| Formula | Space group | Functional | Result |
|---|---|---|---|
| Cu2ZnO4 | Fd-3m | PBEsol | conventional cell volume (56 atoms) 568.5 Å³; volume per atom 10.15 Å³ |
| rhodochrosite (MnCO3) | R-3c | r2SCAN+U | conventional cell volume (hexagonal axes) 310.2 Å³; number of formula units Z 6; volume per atom 10.34 Å³ |
| GeHf₂O₆ | C2, monoclinic | PBEsol | conventional cell volume 303.9 Å³; number of atoms in the cell 18 |
| barium tin germanide Ba₂SnGe | Amm2, orthorhombic | r2SCAN | conventional cell volume 292.7 Å³; number of formula units Z 2 |
| zinc palladium oxide Zn₂PdO₄ | Imma, orthorhombic | r2SCAN | conventional cell volume (28 atoms) 307.7 Å³ |
| MgScAg2 | Fm-3m | HSEsol | conventional cell volume (16 atoms) 297.4 Å³ |
| intermetallic CrNi₂Ga₂ | P2/m, monoclinic | r2SCAN | conventional cell volume (70 atoms) 955.5 Å³ |
| intermetallic Ti₂TaBi | P4/mmm, tetragonal | TM | conventional cell volume (Z = 1) 74.16 Å³ |
| cadmium lanthanum tantalum nitride Cd₂LaTaN₄ | I-4m2, tetragonal | MACE-MPA-0 (machine-learned potential) | conventional cell volume (16 atoms) 229.2 Å³ |
| ZnAsS3 | C2/m | r2SCAN+D3(BJ) | conventional cell volume (20 atoms) 413.2 Å³; volume per atom 20.66 Å³ |
| CaRu2P2 | I4/mmm | r2SCAN | conventional cell volume 161.4 Å³; number of atoms in the cell 10 |
| aluminum sulfide | R-3c, rhombohedral | PBE | conventional cell volume (hexagonal axes, Z = 6) 525.6 Å³ |
| TaNbCo2Ge2 | P-4m2 | r2SCAN | conventional cell volume 90.99 Å³; number of formula units Z 1 |
| intermetallic VRhPt₂ | P4/mmm, tetragonal | r2SCAN | conventional cell volume (4 atoms) 57.36 Å³ |
| barium silver phosphide BaAg₂P₄ | Fddd, orthorhombic | r2SCAN | conventional cell volume 1226 Å³; number of formula units Z 8 |
| altaite (lead telluride) | - | optB88-vdW | conventional cell volume (8 atoms) 294.8 Å³ |